{"compound": "WC-type TaAs", "method": "GGA-PBEsol", "volume of the unit cell (2 atoms) [Å³]": 34.11}
{"compound": "Na3YP2O8", "space_group": "C2/m, #12", "method": "r²SCAN", "volume of the unit cell (28 atoms) [Å³]": 347.4}